DFT results

Within r2SCAN, VFe2Ni in R-3m (on the lattice of MnFe2Ni) (remark: doubtful) is found to have a mean distance to the nearest neighbour of 2.517 Å and a mean distance from the V site to its 12 nearest neighbours of 2.626 Å. Se2 Ta1 in R$\bar{3}$m, no. 166 (uniaxial ε_[1$\bar{1}$00] = +2.4%, ε$_⊥$ = 0) was studied in r²SCAN+D3(BJ), where its mean distance to the nearest neighbour equals 2.596 Å, its shortest distance from Ta to its first shell of neighbours equals 2.596 Å and its longest distance from Ta to its first shell of neighbours equals 2.606 Å. Within r2SCAN, the (010) surface of Sc3Co2Si4 in C2/m (5.8 Å film) is found to have a mean distance to the nearest neighbour of 2.399 Å, a distance between the film's outermost nuclei of 4.126 Å and a shortest distance between two atoms of 2.140 Å. Within r2SCAN, Ba2 Cd1 Mg1 Se6 Zn2 in C2/m, no. 12 (+1.6% biaxial strain parallel to (010), zero out-of-plane strain) is found to have a mean distance to the nearest neighbour of 2.668 Å, a shortest distance from Zn to its first shell of neighbours of 2.438 Å and a longest distance from Zn to its first shell of neighbours of 2.519 Å. Within r2SCAN, the (100) surface of W2GeSi3 in P21/m (9.1 Å film) is found to have a mean distance to the nearest neighbour of 2.567 Å, a distance between the film's outermost nuclei of 8.231 Å and a shortest distance between two atoms of 2.467 Å. A (110) slab of Rh1 Zn4 Zr5 in P4/mmm, no. 123 (film 9.4 angstroms in thickness) was studied in r2SCAN, where its mean distance to the nearest neighbour equals 2.808 Å, its distance between the film's outermost nuclei equals 7.253 Å and its shortest distance between two atoms equals 2.666 Å. Within r2SCAN, a (10$\bar{1}$0) slab of Cu2 Ni1 Sr1 in R$\bar{3}$m, no. 166 (film 4.7 angstroms in thickness) is found to have a mean distance to the nearest neighbour of 2.502 Å, a distance between the film's outermost nuclei of 4.593 Å and a shortest distance between two atoms of 2.332 Å. A free-standing 2D crystal of Br1 Rh1 Te1 in C2/m, no. 12 (3 ML) was studied in HSE06+D3, where its mean distance to the nearest neighbour equals 2.583 Å, its height between the outermost atoms equals 14.98 Å and its mean spacing of the layers equals 6.031 Å. Within r2SCAN, a (100) slab of In1 Pt2 Sc2 in P4/mbm, no. 127 (film 11.3 angstroms in thickness) is found to have a mean distance to the nearest neighbour of 2.730 Å, a distance between the film's outermost nuclei of 9.703 Å and a shortest distance between two atoms of 2.656 Å. A (010) slab of Co1 O6 Re1 Sr2 in P2$_1$/c, no. 14 (film 11.0 angstroms in thickness) was studied in r2SCAN (remark: not the ground state; doubtful), where its mean distance to the nearest neighbour equals 1.986 Å, its distance between the film's outermost nuclei equals 10.56 Å and its shortest distance between two atoms equals 1.745 Å. Within HSE06, AgIrS2 in R-3m (on the lattice of AuIrS2) is found to have a mean distance to the nearest neighbour of 2.332 Å and a mean distance from the Ag site to its 2 nearest neighbours of 2.324 Å. In2 Ni3 in P$\bar{3}$m1, no. 164 (in the Ag$_3$In$_2$ lattice) was studied in PBEsol, where its mean distance to the nearest neighbour equals 2.611 Å and its mean distance from the Ni site to its first shell of neighbours equals 2.858 Å. Ta2Nb5 in I4/mmm (+2% biaxial strain in the (001) plane, other dimensions held) was studied in r2SCAN, where its mean distance to the nearest neighbour equals 2.895 Å, its shortest distance from Nb to its first shell of neighbours equals 2.893 Å and its longest distance from Nb to its first shell of neighbours equals 2.900 Å. Within HSE06, AlN in F-43m (+3% shear strain between [110] and [001]) is found to have a mean distance to the nearest neighbour of 1.878 Å, a shortest distance from N to its first shell of neighbours of 1.878 Å and a longest distance from N to its first shell of neighbours of 1.903 Å. Mg2 Pb1 Te5 Zn2 in I$\bar{4}$m2, no. 119 (in the Mg$_2$CdZn$_2$Te$_5$ lattice) was studied in HSE06, where its mean distance to the nearest neighbour equals 2.706 Å and its mean distance from the Pb site to its 4 nearest neighbours equals 3.064 Å. A (100) slab of barite (BaSO$_4$) (film 4.4 angstroms in thickness) was studied in HSE06, where its mean distance to the nearest neighbour equals 1.677 Å, its distance between the film's outermost nuclei equals 3.902 Å and its shortest distance between two atoms equals 1.458 Å. A (010) slab of Co1 P1 S1 in P2$_1$/c, no. 14 (film 13.4 angstroms in thickness) was studied in r2SCAN, where its mean distance to the nearest neighbour equals 2.159 Å, its distance between the film's outermost nuclei equals 12.23 Å and its shortest distance between two atoms equals 2.113 Å. Within r2SCAN, TaNb2Co2Al7 in Cm (+1.5% uniaxial strain along [010], other dimensions held) is found to have a mean distance to the nearest neighbour of 2.636 Å, a shortest distance from Ta to its first shell of neighbours of 2.654 Å and a longest distance from Ta to its first shell of neighbours of 2.904 Å. Within r2SCAN, a (100) slab of B4 Cr1 W3 in Imm2, no. 44 (film 7.7 angstroms in thickness) is found to have a mean distance to the nearest neighbour of 2.024 Å, a distance between the film's outermost nuclei of 6.139 Å and a shortest distance between two atoms of 1.769 Å. Within r²SCAN+rVV10, Se6 Sn5 in R$\bar{3}$m, no. 166 (in the Sn$_5$Te$_6$ lattice) is found to have a mean distance to the nearest neighbour of 2.884 Å and a mean distance from the Se site to its first shell of neighbours of 3.000 Å. A (100) slab of As2 Ga2 In1 Sb1 in Imm2, no. 44 (film 8.4 angstroms in thickness) was studied in r2SCAN, where its mean distance to the nearest neighbour equals 2.510 Å, its distance between the film's outermost nuclei equals 7.221 Å and its shortest distance between two atoms equals 2.427 Å. Within r2SCAN, Sc1 V5 in Cmmm, no. 65 (in the ScMo$_5$ lattice) is found to have a mean distance to the nearest neighbour of 2.635 Å and a mean distance from the V site to its first shell of neighbours of 2.883 Å. Within r2SCAN, a (10$\bar{1}$0) slab of Au3 Ga2 Pd3 in P$\bar{6}$2m, no. 189 (film 6.1 angstroms in thickness) is found to have a mean distance to the nearest neighbour of 2.589 Å, a distance between the film's outermost nuclei of 4.627 Å and a shortest distance between two atoms of 2.488 Å. Within PBEsol, the (010) surface of Ag2Te2Se in C2/m (8.2 Å film) is found to have a mean distance to the nearest neighbour of 2.657 Å, a distance between the film's outermost nuclei of 6.677 Å and a shortest distance between two atoms of 2.593 Å. A (11$\bar{2}$0) slab of Au1 Ga1 Sc1 in P6$_3$/mmc, no. 194 (film 6.6 angstroms in thickness) was studied in r2SCAN, where its mean distance to the nearest neighbour equals 2.678 Å, its distance between the film's outermost nuclei equals 4.896 Å and its shortest distance between two atoms equals 2.551 Å. Within r2SCAN, SrCaY2Au4Zn4 in C2/m (+2.4% biaxial strain in the (001) plane, other dimensions held) is found to have a mean distance to the nearest neighbour of 2.817 Å, a shortest distance from Zn to its first shell of neighbours of 2.614 Å and a longest distance from Zn to its first shell of neighbours of 2.657 Å. A (100) slab of Bi2 O1 Sc4 in I4/mmm, no. 139 (film 4.3 angstroms in thickness) was studied in PBEsol, where its mean distance to the nearest neighbour equals 2.445 Å, its distance between the film's outermost nuclei equals 2.880 Å and its shortest distance between two atoms equals 2.143 Å. Within r2SCAN, Ag1 C2 Zr3 in P6$_3$/mmc, no. 194 (in the CdZr$_3$C$_2$ lattice) is found to have a mean distance to the nearest neighbour of 2.444 Å and a mean distance from the Ag site to its 12 nearest neighbours of 3.266 Å. C14H4S12 in P-1 (-3% biaxial strain in the (001) plane, other dimensions held) was studied in r²SCAN+D3(BJ), where its mean distance to the nearest neighbour equals 1.435 Å, its shortest distance from H to its first shell of neighbours equals 1.082 Å and its longest distance from H to its first shell of neighbours equals 1.083 Å. Within r2SCAN, antiperovskite Ba$_3$SnO (+3.6% biaxial strain parallel to (110), zero out-of-plane strain) is found to have a mean distance to the nearest neighbour of 3.009 Å, a shortest distance from Sn to its first shell of neighbours of 3.866 Å and a longest distance from Sn to its first shell of neighbours of 4.005 Å. Within r2SCAN, a (11$\bar{2}$0) slab of Al1 Ru4 Ta3 in R$\bar{3}$m, no. 166 (film 6.6 angstroms in thickness) is found to have a mean distance to the nearest neighbour of 2.617 Å, a distance between the film's outermost nuclei of 4.588 Å and a shortest distance between two atoms of 2.562 Å. Ag1 Cu1 O3 Sb1 in Pc, no. 7 (in the CuAgBiO$_3$ lattice) was studied in PBEsol, where its mean distance to the nearest neighbour equals 2.011 Å and its mean distance from the Sb site to its 6 nearest neighbours equals 2.260 Å.